First-principles data

HSE06 run on Ba2MgMoO6 [Fm-3m], Nb_Mo center (remark: further charges may be stable) finished: transition level above valence band (+1/0) = 0.49 eV, transition level below conduction band (+1/0) = 2.97 eV, transition level above valence band (0/-1) = 0.65 eV, transition level below conduction band (0/-1) = 2.81 eV
r2SCAN with HSE06 band edges run on rooseveltite (bismuth(III) arsenate), H_i center finished: transition level above valence band (+1/-1) = 3.53 eV, transition level below conduction band (+1/-1) = 1.29 eV
r2SCAN with HSE06 band edges run on antiperovskite Ca3SnO [Pm-3m], H_i center finished: transition level above valence band (+1/0) = 0.24 eV, transition level below conduction band (+1/0) = 0.12 eV, transition level above valence band (0/-1) = 0.28 eV, transition level below conduction band (0/-1) = 0.09 eV
PBE0 run on α-quartz silicon dioxide, P_Si-F_i pair (remark: P_Si–F_i(0) is lower with its parts further apart) finished: transition level above valence band (+1/0) = 1.35 eV
HSE06 run on ordered Mg0.75Zn0.25O [Cm], Al_Zn center (remark: further charges may be stable) finished: transition level above valence band (+1/0) = 4.21 eV, transition level below conduction band (+1/0) = 0.11 eV
r2SCAN with HSE06 band edges run on Ru3Al2Si3 [P-1], interstitial Ru finished: transition level above valence band (+1/0) = 0.14 eV, transition level below conduction band (+1/0) = 0.46 eV, transition level above valence band (0/-1) = 0.35 eV, transition level below conduction band (0/-1) = 0.26 eV
HSE06 run on BaSr2GaO4F [I4/mcm], V_Ga center (remark: further charges may be stable) finished: transition level above valence band (+3/+2) = 0.70 eV, transition level below conduction band (+3/+2) = 5.03 eV, transition level above valence band (+2/+1) = 1.21 eV, transition level below conduction band (+2/+1) = 4.53 eV
HSE06 run on BiCuW2O8 [P-1], Mg_Cu center (remark: further charges may be stable) finished: transition level above valence band (+1/0) = 1.75 eV, transition level below conduction band (+1/0) = 0.60 eV
HSE06 run on BiSb3Te6 [R-3m], F_Te center, site multiplicity 18, Wyckoff letter h, frac. coords 0.16 0.84 0.12 (remark: further charges may be stable) finished: transition level above valence band (+1/-1) = 0.36 eV, transition level below conduction band (+1/-1) = 0.16 eV
PBE0 run on β-Si3N4 [P63/m], C on N's site next to C on N's site finished: transition level above valence band (0/-2) = 3.78 eV
r2SCAN with HSE06 band edges run on CuInSiS4 [I-4], Tm_In center (remark: 4f levels left out) finished: transition level above valence band (+1/0) = 0.03 eV, transition level below conduction band (+1/0) = 2.69 eV, transition level above valence band (0/-2) = 2.63 eV, transition level below conduction band (0/-2) = 0.09 eV
HSE06 run on yavapaiite-type BaSn(PO4)2, Al_Sn center (remark: further charges may be stable) finished: transition level above valence band (+1/0) = 0.71 eV, transition level below conduction band (+1/0) = 5.23 eV, transition level above valence band (0/-1) = 0.76 eV, transition level below conduction band (0/-1) = 5.19 eV
HSE06 run on trilithium borate [P2_1/c], O_i center finished: transition level above valence band (+1/0) = 0.35 eV, transition level below conduction band (+1/0) = 6.92 eV, transition level above valence band (0/-2) = 3.18 eV, transition level below conduction band (0/-2) = 4.09 eV
r2SCAN with HSE06 band edges run on AlV3O9 [C2/c], Si on Al's site (remark: further charges may be stable) finished: transition level above valence band (+1/0) = 3.04 eV, transition level below conduction band (+1/0) = 0.85 eV
r2SCAN+rVV10 with HSE06 band edges run on PrErH2Cl4 [P-6m2], Zr_Pr center (remark: 4f levels left out) finished: transition level above valence band (+1/0) = 3.60 eV, transition level below conduction band (+1/0) = 1.40 eV
r2SCAN run on alpha-aluminium oxide [R-3c], C_Al-Ge_Al pair (remark: C_Al–Ge_Al(-2) has rearranged away from the named sites; the host may rearrange around C_Al–Ge_Al(-2)) finished: transition level above valence band (0/-2) = 4.39 eV